compound, symmetry, method, remark, result
Ta10ZrV, C2/m, PET-OMat-S (machine-learned potential), -, conventional cell volume 437.4 Å³; number of atoms in the cell 24
VSi4C5, I-4, r²SCAN, -, conventional cell volume 214.2 Å³; number of atoms in the cell 20
EuTlSSe, R3m, GGA-PBE, -, conventional cell volume (hexagonal axes) 348.5 Å³; number of formula units Z 3; volume per atom 29.04 Å³
Pt2Al3, P-3m1, revPBE+D3, -, conventional cell volume (5 atoms) 77.65 Å³
W2GeSi3, Imma, GGA-PBE, -, conventional cell volume 338.8 Å³; number of formula units Z 4
K2PtAs2, Cmcm, r²SCAN+SOC, -, conventional cell volume 562.1 Å³; number of atoms in the cell 20
In7GeIrO8, F-43m, r²SCAN, -, conventional cell volume (68 atoms) 1049 Å³
PbGa2S4, Fddd, r²SCAN+rVV10, -, conventional cell volume (224 atoms) 5145 Å³
Hf2Zr3O10, C2/m, GGA-PBEsol, -, conventional cell volume 321.6 Å³; number of atoms in the cell 30
CaScTaIr2, I-4m2, r²SCAN, -, conventional cell volume 209.1 Å³; number of formula units Z 2
V2In2N, R-3m, GGA-PBEsol, -, conventional cell volume (hexagonal axes) 226.4 Å³; number of atoms in the cell 15; volume per atom 15.09 Å³
VMnFeZn, F-43m, MS-PBEl, doubtful, conventional cell volume 195.3 Å³; number of atoms in the cell 16; volume per atom 12.21 Å³